{"compound": "MoSi2-type OsAl2", "system": "evaluated at temperature T = 600 K", "method": "r²SCAN", "phonon frequency below which 50% of the heat is carried [cm-1]": 96, "phonon frequency below which 90% of the heat is carried [cm-1]": 312}
{"compound": "rhombohedral LuBiO2", "space_group": "R-3m, rhombohedral", "system": "evaluated at temperature T = 600 K", "method": "r²SCAN", "phonon frequency below which 50% of the heat is carried [cm-1]": 68, "phonon frequency below which 90% of the heat is carried [cm-1]": 294}
{"compound": "triclinic NiV2O6", "system": "evaluated at temperature T = 300 K", "method": "r2SCAN+U", "phonon frequency below which 50% of the heat is carried [cm-1]": 73, "phonon frequency below which 90% of the heat is carried [cm-1]": 200}
{"compound": "orthorhombic Sr2CeO4", "space_group": "Pbam, orthorhombic", "system": "evaluated at temperature T = 300 K", "method": "r²SCAN", "phonon frequency below which 50% of the heat is carried [cm-1]": 62, "phonon frequency below which 90% of the heat is carried [cm-1]": 157}
{"compound": "triclinic BaH2SiP4O14", "space_group": "P-1, triclinic", "system": "evaluated at temperature T = 600 K", "method": "r²SCAN", "phonon frequency below which 90% of the heat is carried [cm-1]": 564}
{"compound": "FeCrIrO6", "space_group": "P-31c", "system": "at 600 K", "method": "r2SCAN+U", "phonon frequency below which 50% of the heat is carried [cm-1]": 74, "phonon frequency below which 90% of the heat is carried [cm-1]": 200}
{"compound": "spinel Tm2CdS4", "system": "evaluated at temperature T = 600 K", "method": "r²SCAN", "phonon frequency below which 50% of the heat is carried [cm-1]": 27, "phonon frequency below which 90% of the heat is carried [cm-1]": 90}
{"compound": "cubic TiMnRhGe", "space_group": "F-43m, cubic", "system": "evaluated at temperature T = 600 K", "method": "r²SCAN", "phonon frequency below which 50% of the heat is carried [cm-1]": 117, "phonon frequency below which 90% of the heat is carried [cm-1]": 243}
{"compound": "cubic CrIr3", "space_group": "Pm-3m, cubic", "system": "evaluated at temperature T = 300 K", "method": "r²SCAN", "phonon frequency below which 50% of the heat is carried [cm-1]": 101, "phonon frequency below which 90% of the heat is carried [cm-1]": 166}
{"compound": "trigonal HgO", "space_group": "P3221, trigonal", "system": "evaluated at temperature T = 300 K", "method": "r2SCAN+rVV10", "phonon frequency below which 50% of the heat is carried [cm-1]": 47, "phonon frequency below which 90% of the heat is carried [cm-1]": 205}
{"compound": "orthorhombic BaNiF5", "space_group": "P212121, orthorhombic", "system": "evaluated at temperature T = 300 K", "method": "r2SCAN+U", "phonon frequency below which 50% of the heat is carried [cm-1]": 45, "phonon frequency below which 90% of the heat is carried [cm-1]": 99}
{"compound": "33R-SiC", "system": "evaluated at temperature T = 300 K", "method": "r²SCAN", "phonon frequency below which 50% of the heat is carried [cm-1]": 186, "phonon frequency below which 90% of the heat is carried [cm-1]": 361}
{"compound": "tetragonal Ba8Zr3Sb4O24", "space_group": "I4/mmm, tetragonal", "system": "evaluated at temperature T = 600 K", "method": "r²SCAN", "phonon frequency below which 50% of the heat is carried [cm-1]": 52, "phonon frequency below which 90% of the heat is carried [cm-1]": 205}